formula & symmetry & method & electronic DOS in a window of about ±0.2 eV centered on the Fermi energy [states/eV per atom] & average Fermi velocity [10⁵ m/s] & shear modulus (VRH average) [GPa] & Young's modulus E in the Hill approximation [GPa] & elastic stiffness constant C$_{11}$ [GPa] & elastic stiffness constant C$_{12}$ [GPa] \\
\hline
tetragonal intermetallic Ti$_{2}$RuAl & P4/mmm & r²SCAN & 0.871 & 2.403 & 61.94 & 164.9 & 242.5 & 116.6 \\